Hf2Zr2C3S [Cmmm] (1 + 1 superlattice) was studied in DFT-LDA, where its theoretical energy band gap equals 0.00 eV.
Within r²SCAN, CaCd2 [Imma] is found to have a mean atoms-in-molecules (AIM) charge on Ca of 1.38 e and a mean atoms-in-molecules (AIM) charge on Cd of -0.69 e.
Within HSE, ScRu2GeP [I4mm, #107] (on the lattice of LaRu2GeP) is found to have a wavenumber of the lowest-lying optical phonon at the Brillouin zone centre (negative if imaginary) of 79.62 1/cm.
FrRbSe2S2 [C2/m, #12] was studied in HSE (remark: doubtful: it includes the strain energy of another functional's geometry), where its formation energy equals -0.52 eV per atom.
Within r2SCAN+U shifted to the HSE06 gap, BaMn(PO4)ClF [P21/c, #14] is found to have a long-wavelength index of refraction of 1.79, an electronic part of the relative permittivity (εel) of 3.22, a refractive index at 589 nm of 1.84, a long-wavelength birefringence of 0.111, a birefringence at a wavelength of 589 nm of 0.155 and a direct absorption edge (α = 1 μm⁻¹) of 3.03 eV.
Within r2SCAN+rVV10, Rb2Hg3I8 [Cm] is found to have an E_above_hull of 2 meV atom⁻¹, a cohesive energy per atom of 1.96 eV per atom, a density of 5.29 g cm⁻³ and a spin-orbit-corrected formation energy per atom of -0.764 eV per atom.
Within r2SCAN+U, BaCoO2 [P3121, #152] is found to have a total magnetic moment per atom of 0.00 μB/atom.
Y2GaSe [Cmcm, #63] (temperature: 300, grain: 1) was studied in Boltzmann equation in the hybrid HSE06 (remark: without scattering by electrons; metallic, and in good metals electrons carry most of the heat; the lattice part leaves out scattering by electrons, so may be too high), where its direction-averaged lattice thermal conductivity κ_lat at room temperature from the HSE06 phonon BTE equals 11.03 W/m·K, its lattice contribution to the thermal conductivity at room temperature, minimized over direction (Boltzmann equation, HSE06 hybrid functional) equals 6.15 W/m·K, its lattice thermal conductivity anisotropy ratio κ_max/κ_min at room temperature (BTE, HSE06) equals 2.28 and its mean LTC in 1 nm grains at room temperature from Boltzmann transport calculations with the HSE06 hybrid functional equals 0.723 W/m·K.
Within r2SCAN + spin-orbit coupling, Ni5Ir [Cmmm] is found to have a spin magnetization of 0.79 T.
Cu3Ag2Au2 [C2/m, #12] was studied in r²SCAN, where its average QTAIM atomic volume of Cu equals 11.8 Å³, its average QTAIM atomic volume of Ag equals 15.7 Å³ and its average QTAIM atomic volume of Au equals 18.9 Å³.
gunningite (ZnSO4·H2O) was studied in r²SCAN, where its C11 equals 148 GPa, its C12 equals 71.5 GPa, its C13 equals 36.6 GPa, its C22 equals 89.1 GPa, its C23 equals 33.1 GPa and its C33 equals 85.5 GPa.
V4O7F5 [P1] was studied in r2SCAN+U, where its antiferromagnetic ordering temperature equals 3.6 K, its magnetic transition temperature (MFA) equals 7.6 K, its Weiss constant θ equals -2.3 K, its spin-wave bandwidth equals 5.3 meV, its max. magnon speed equals 2.3 km s⁻¹ and its velocity of the slowest spin waves equals 0.41 km s⁻¹.